[r²SCAN+rVV10] InAlTe₃ (Cc, No. 9), T/K = 300: median mean free path of heat-carrying phonons = 62 nm, median heat-carrier speed = 1.6 km s⁻¹, median phonon scattering time for heat-carrying modes = 37 ps
[r²SCAN] Ti₃Nb (Pmmn, No. 59): V/N = 17.4 Å³ per atom
[r²SCAN+SOC] Cd2SbP2I (C2/c): VB spin splitting = 0.00 meV, valence-band spin-splitting coefficient α = 0.00 eV Å, conduction-band spin splitting = 0.00 meV, conduction-band spin-splitting constant α = 0.00 eV Å
[r²SCAN] Sc₄MgIr₅ (P4/mmm, No. 123) (remark: metallic, and in good metals electrons carry most of the heat): bulk modulus divided by modulus of rigidity = 2.01, speed of longitudinal sound waves = 4.94 km s⁻¹, S-wave velocity VS = 2.70 km s⁻¹, Debye-averaged speed of sound = 3.01 km s⁻¹, Debye characteristic temperature = 355 K, theoretical minimum κL = 0.90 W/m·K
[r²SCAN+rVV10] KSc(SO4)2 (C2/m), (11-2) surface: surface energy per unit area = 0.49 J/m²
[LDA] Mg4IrPdGe2 (P-6m2): V/N = 17.0 Å³ per atom
[r²SCAN] CsK₂Mg₃H₉ (R3̄m, No. 166): calculated Eg (direct) = 3.73 eV
[EAM (force field)] WAl₃ (Pm3̄m, No. 221): lowest zone-centre optic mode frequency (negative when imaginary) = 135.8 cm^-1
[HSE12s] MgPtPd₂ (P4/mmm, No. 123): elastic tensor component C13 = 138.6 GPa, elastic tensor component C33 = 195.9 GPa, elastic tensor component C44 = 76.64 GPa, Poisson's ratio (Hill) = 0.355, polycrystalline longitudinal sound velocity = 4.311 km s⁻¹, transverse wave speed cT in a polycrystalline solid = 2.041 km s⁻¹
[r²SCAN] PtAl2 on Si(111): interface energy = 0.73 J/m²
[r²SCAN+SOC] C₈H₆AgN₃ (P2₁/c, No. 14): VB spin splitting = 0.00 meV, valence-band spin-splitting coefficient α = 0.00 eV Å, conduction-band spin splitting = 0.00 meV, conduction-band spin-splitting constant α = 0.00 eV Å
[r²SCAN+SOC] ordered Hg₀.₄Cd₀.₄Zn₀.₂Te (I4̄m2, No. 119), electron carriers (remark: The undoped crystal's own electrons and holes change the coefficient by 10 μV/K or more up to 10¹⁸ per cm³ at 600 K and up to 10¹⁸ at 900 K, and the second set's often at heavier doping and lower temperature too. Those values hang on the gap, and on giving electrons and holes the same relaxation time. r2SCAN usually makes a gap too narrow. HSE06 gives these bands a gap of 0.60 eV): maximum PF/τ at 300 K = 0.70 ×10¹⁰ W/(m K² s), maximum PF/τ at 600 K = 2.0 ×10¹⁰ W/(m K² s), maximum PF/τ at 900 K = 3.8 ×10¹⁰ W/(m K² s)
[r²SCAN+D4] As2Se3 (R-3m): crystal elongation from the Wulff construction = 1, particle flatness (Wulff model) = 1.57, dominant facet family's share of the equilibrium crystal shape (ECS) area = 38 %, weighted surface energy γ̄ (Wulff shape) = 0.21 J/m², formation energy of a 5 nm nanoparticle = -0.054 eV/atom, sphericity of the equilibrium crystal shape = 0.90
[HISS] RbKSe₅ (Cm, No. 8), (010)-oriented surface, 21.0 Å thick layer (remark: doubtful: the cells may differ in a second way, such as a distortion that only some of them made, so their differences needn't come from the stated change): E_vac − E_VBM = 4.99 eV
[PET-OMAD-S (machine-learned potential)] CuSn₂Sb (R3m, No. 160): formation enthalpy = 0.08 eV/atom
[r²SCAN] Y₆TeSe₂S₃ (C2/m, No. 12): optical absorption per unit volume of a small spherical particle in water between 400 and 700 nm = 40 μm²/μm³, optical absorption per unit volume of a small spherical particle in water between 700 and 1350 nm = 6.4 μm²/μm³
[r²SCAN+rVV10] C2/m TaAs2(10-1) on Fm-3m SrSe(100) (remark: this method failed a lab check: work of separation): ideal work of separation = 0.48 J/m²
[r²SCANh] monoclinic V₂O₃: max. atomic moment = 1.45 μB, magnetic polarization J = 0.00 T, min(E_non-FM) − EFM = -29 meV per magnetic atom [expt.: ordered moment = 1.2 μB (monoclinic, for V, neutron diffraction)]
[r²SCAN] K₃YPu₂O₉ (P3̄m1, No. 164): magnetization M = 0.13 μB/atom
[r²SCAN] Nb4FeSi (P4/mcc): EFG tensor eigenvalue Vzz for Nb = 4.46 ×10²¹ V/m², (Vxx − Vyy)/Vzz at the Nb site = 0.16, unsigned quadrupole coupling constant (QCC) of Nb = 34.5 MHz, highest-frequency Nb NQR line = 5.74 MHz, EFG tensor eigenvalue Vzz for Fe = 0.83 ×10²¹ V/m², (Vxx − Vyy)/Vzz at the Fe site = 0.00
[r²SCAN] Fe2Ni5Ga (Fmmm), (012) surface (remark: on (012), O next to Fe, H to Fe and Ni): r2SCAN activation energy for dissociation of adsorbed H₂O = 0.67 eV, r2SCAN saddle-point energy for H₂O dissociation = 0.12 eV
[r²SCAN with HSE06 band edges] a-Al₂O₃ covered by largely disordered Pd₃Ca, interfacial oxygen 7 nm⁻² (remark: a learned potential made the glass; doubtful): barrier height ΦBp = 3.362 eV
[HSE06] BaAuScSe₃ (P2₁/m, No. 11): calculated Eg (direct) = 0.90 eV, calculated electronic band gap Eg with SOC included = 0.85 eV, calculated Eg^dir (with SOC) = 0.85 eV
[HSE06] ordered LiMg₀.₅Cd₀.₅Sb (P4̄m2, No. 115): calculated bandgap energy = 1.59 eV